Simulation summary

compound; space group; theory; λep⟨(ħω)²⟩ [meV²]; logarithmic average phonon frequency ω_log [meV]
hexagonal ZrRh6Si4; P-6m2, No. 187; DFT (PBEsol); 154; 18.6
Sc2Mg3Ru; P4/mmm; DFT (PBEsol); 117; 19.6
Ti3Rh2In3; P-62m; DFT (PBEsol); 132; 18.5
C15 CaAl2; Fd-3m, No. 227; DFT (PBEsol); 220; 24.0